crystal & system & functional & remark & energy of mixing from Ga2SeS and Ga2TeS as such sheets [meV/atom] \\
\hline
Ga8TeSe3S4 & two-dimensional crystal & SevenNet-l3i5 (machine-learned potential) & doubtful: the cell and its end members may not have kept one structure & -2.824 \\